Calculated properties

SrSb2 (P2_1/m) by r²SCAN+rVV10 => width of the hyperbolic range of photon energy 0.00 eV, chroma C* 4, lightness L* 74, redness a* 0.00, yellowness b* -4, share of sunlight that a flat surface absorbs 52 %
Ga3TaSi2N4 (P-6m2) by r²SCAN+rVV10 => width of the hyperbolic range of photon energy 1.07 eV, chroma C* 5, lightness L* 90, redness a* 2, yellowness b* 5, least plasma energy over polarisations 0.42 eV
AcPt2 (Fd-3m) by DFT (r2SCAN) => width of the hyperbolic range of photon energy 0.00 eV, chroma C* 15, lightness L* 78, redness a* 14, yellowness b* 4, least plasma energy over polarisations 2.85 eV
Ca2HgAl (P4/mmm) by DFT (r2SCAN) => width of the hyperbolic range of photon energy 0.00 eV, chroma C* 7, lightness L* 79, redness a* 7, yellowness b* -1, least plasma energy over polarisations 4.67 eV
LiCu3S8 (P-4) by DFT (r2SCAN) => width of the hyperbolic range of photon energy 0.00 eV, chroma C* 24, lightness L* 57, redness a* 11, yellowness b* 21, share of sunlight that a flat surface absorbs 68 %
PtSi2 (Fm-3m) by DFT (r2SCAN) => width of the hyperbolic range of photon energy 0.00 eV, chroma C* 6, lightness L* 65, redness a* -1, yellowness b* -6, least plasma energy over polarisations 5.09 eV
AcTe3S (P4/nmm) by r²SCAN+rVV10 => width of the hyperbolic range of photon energy 2.92 eV, chroma C* 6, lightness L* 83, redness a* -1, yellowness b* 6, least plasma energy over polarisations 0.10 eV
CaCu2Si2 (I4/mmm) by DFT (r2SCAN) => width of the hyperbolic range of photon energy 0.00 eV, lightness L* 67, least plasma energy over polarisations 5.59 eV
BaTl6 (R-3m) by DFT (r2SCAN) => width of the hyperbolic range of photon energy 0.00 eV, chroma C* 4, lightness L* 89, redness a* 0.00, yellowness b* 4, least plasma energy over polarisations 5.14 eV
Ca2MgCd2 (P4/mbm) by DFT (r2SCAN) => width of the hyperbolic range of photon energy 0.00 eV, chroma C* 9, lightness L* 88, redness a* 7, yellowness b* 6, least plasma energy over polarisations 5.15 eV
Ta2Si (I4/mcm) by r²SCAN+rVV10 => width of the hyperbolic range of photon energy 0.00 eV, chroma C* 1, lightness L* 77, redness a* -1, yellowness b* 0.00, least plasma energy over polarisations 3.35 eV
MgIr3Si7 (R-3c) by DFT (r2SCAN) => width of the hyperbolic range of photon energy 0.00 eV, chroma C* 1, lightness L* 71, redness a* 0.00, yellowness b* -1, least plasma energy over polarisations 2.79 eV